Simulation summary

## Zn3SnS4 (P4/mmm)
PET-OMAD-S (machine-learned potential) results
unit-cell volume: 142.2 Å³
number of formula units Z: 1

## In4Sb2Se9 (Cm)
rev-vdW-DF2 results
unit cell volume (Z = 2): 786.4 Å³

## Zn₂RuY (P2₁/m)
r2SCAN results
unit cell volume: 140.8 Å³
number of atoms in the cell: 8
volume per atom: 17.60 Å³

## Y2Ni2Zn (Immm)
PBEsol results
unit cell volume (10 atoms): 177.3 Å³

## PrLuSe3 (Cmcm)
r2SCAN results
cell volume: 528.8 Å³
number of formula units Z: 4

## Eu₃NaN (P6₃/mmc)
r2SCAN results
unit-cell volume: 333.8 Å³
number of atoms in the cell: 10

## CdPb₄Te₅ (I4/m)
HSE06 results
unit cell volume: 666.2 Å³
number of atoms in the cell: 20

## LiBC (P6₃/mmc)
r²SCAN+rVV10 results
unit cell volume (Z = 2): 45.36 Å³
volume per atom: 7.560 Å³

## TaVN2 (Imm2)
r2SCAN results
unit-cell volume (Z = 4): 155.6 Å³

## Al₄NiGe (P4/mmm)
LAK results
cell volume (Z = 1): 101.7 Å³

## H-phase AlTi₂C
r2SCAN results
conventional cell volume (Z = 2): 110.9 Å³
volume per atom: 13.86 Å³

## ordered PbS₀.₂₅Se₀.₂₅Te₀.₅ (P4/mmm)
PBEsol results
unit cell volume: 243.6 Å³
number of atoms in the cell: 8

## RbCuTe2 (P21/c)
r²SCAN+rVV10 results
unit cell volume (Z = 4): 514.1 Å³

## Be₂MgSi₂ (P-3m1)
r²SCAN+rVV10 results
cell volume (5 atoms): 75.65 Å³

## Cu6S5Te (P3m1)
revPBE results
volume of the conventional unit cell: 236.1 Å³
number of formula units Z: 1

## Cu₇Au₃ (C2/m)
EAM (force field) results
conventional cell volume: 264.1 Å³
number of atoms in the cell: 20

## HgNaAs (P4/nmm)
PBE+D3(BJ) results
unit-cell volume: 139.4 Å³
number of atoms in the cell: 6

## TiAl3-type Ni₃Ta
r²SCAN+SOC results
volume of the conventional unit cell: 95.97 Å³
number of formula units Z: 2
volume per atom: 12.00 Å³

## AuBe5-type Ni₅Hf
PBEsol results
volume of the conventional unit cell (24 atoms): 285.8 Å³

## AuRb₃HCl (P2₁/m)
r²SCAN+rVV10 results
unit cell volume: 408.7 Å³
number of atoms in the cell: 12

## GaTa (Cmmm)
r2SCAN results
unit-cell volume: 65.26 Å³
number of atoms in the cell: 4

## 3R delafossite CuYO₂
r2SCAN results
volume of the conventional unit cell (hexagonal axes, 12 atoms): 183.8 Å³
volume per atom: 15.32 Å³

## BaCuSeF (P4/nmm)
SCAN results
unit cell volume: 162.2 Å³
number of formula units Z: 2

## PtY₂Te (R3m)
LDA results
cell volume V (hexagonal axes): 309.0 Å³
number of formula units Z: 3